First-principles data

AlInS3 (Cc); DFT (PBEsol); unit cell volume (20 atoms) 531.4 Å³; volume per atom 26.57 Å³
Cs2Ge2I3Br3 (No. 160); r2SCAN+rVV10; unit cell volume (hexagonal axes, 30 atoms) 1163 Å³
Mn3VO6 (No. 5); r2SCAN+U; unit cell volume (40 atoms) 451.2 Å³
Ca2CuGe (No. 11); DFT (r2SCAN); unit cell volume 194.8 Å³; number of formula units Z 2; volume per atom 24.35 Å³
LaNiIn4 (No. 63); DFT (r2SCAN); unit cell volume (Z = 4) 551.8 Å³
LuTaP2 (No. 194); r2SCAN+rVV10; unit cell volume (Z = 2) 142.2 Å³; volume per atom 17.78 Å³
Co2Ni (P4/nmm); EAM (force field); unit cell volume (6 atoms) 66.44 Å³; volume per atom 11.07 Å³
MgCr5Te8 (No. 216); DFT (r2SCAN); unit cell volume 1538 Å³; number of formula units Z 4; volume per atom 27.46 Å³
SrCaO4 (C2/m); MS1 (remark: doubtful: it relaxed to a cell whose proportions differ from the given one's by over 8%); unit cell volume (12 atoms) 172.2 Å³
YCoBH (No. 129); DFT (PBE); unit cell volume (Z = 2) 94.08 Å³; volume per atom 11.76 Å³
ZnGa2GeN4 (No. 36); DFT (r2SCAN); unit cell volume (Z = 4) 364.5 Å³
wurtzite SiGe; revTPSS; unit cell volume 86.03 Å³; number of atoms in the cell 4
Rb3VSi2O7 (No. 63); PBE+U; unit cell volume 769.6 Å³; number of formula units Z 4
MgZn3Y2Si4 (No. 69); HSE12; unit cell volume (40 atoms) 726.0 Å³
In2AsP (No. 115); hybrid DFT (HSE06); unit cell volume 108.2 Å³; number of atoms in the cell 4
pyrochlore La2Sn2O7; r2SCANh; unit cell volume 1226 Å³; number of formula units Z 8